First-principles data

Formula & Space group & Theory & Result \\
\hline
monoclinic InBS3 & No. 9 & r2SCAN+rVV10 & cell volume V (20 atoms) 375.0 Å³; volume per atom 18.75 Å³ \\
orthorhombic FeNi3Pt2 & No. 69 & r²SCAN & volume of the conventional unit cell 605.3 Å³; number of atoms in the cell 48; volume per atom 12.61 Å³ \\
tetragonal Ti3Fe2Pd & No. 123 & EAM (force field) & cell volume 89.57 Å³; number of atoms in the cell 6; volume per atom 14.93 Å³ \\
orthorhombic VWN2 & No. 25 & r²SCAN & unit cell volume 37.59 Å³; number of atoms in the cell 4 \\
antiperovskite Mg3NBi & - & LDA & cell volume V 81.76 Å³; number of formula units Z 1 \\
KB6 & Pm-3m & optB86b-vdW & unit cell volume (Z = 1) 74.76 Å³ \\
orthorhombic Sn3Ge & No. 31 & PBEsol & unit cell volume 252.8 Å³; number of formula units Z 2; volume per atom 31.60 Å³ \\
cubic Y3SiC & No. 221 & LDA & cell volume V 105.0 Å³; number of atoms in the cell 5; volume per atom 20.99 Å³ \\
monoclinic K3Sr2Y3Se8 & No. 6 & r2SCAN+rVV10 & unit cell volume 465.4 Å³; number of atoms in the cell 16 \\
tetragonal V2AuCu & No. 123 & HSE06 & unit cell volume (4 atoms) 54.99 Å³; volume per atom 13.75 Å³ \\
tetragonal RbNaZn2As2 & No. 99 & PBEsol & unit cell volume 143.6 Å³; number of formula units Z 1 \\
rhombohedral BaSrSe2O8 & No. 148 & r2SCAN+D3(BJ) & unit cell volume (hexagonal axes) 558.3 Å³; number of formula units Z 3 \\
tetragonal CsO2 & - & HSE06+D3 & conventional cell volume (Z = 2) 141.2 Å³ \\
orthorhombic Mn3NiAl4 & No. 47 & PBEsol & cell volume V 96.96 Å³; number of atoms in the cell 8 \\
orthorhombic Pt3ZnO6 & No. 65 & SevenNet-0 (machine-learned potential) & unit-cell volume (Z = 2) 234.1 Å³ \\
orthorhombic Cr3Ni2Rh3 & No. 71 & r²SCAN & unit cell volume 203.8 Å³; number of atoms in the cell 16 \\